wurtzite GaN, Li_Ga–Li_Ga center by HSE06 (remark: Li_Ga–Li_Ga(-4) may not be converged; shallow levels aren't counted) -> lowest stable charge -4 e
4H-SiC (space group P63mc, No. 186), N_i–N_i center by HSE06 (remark: shallow levels aren't counted) -> lowest stable charge -2 e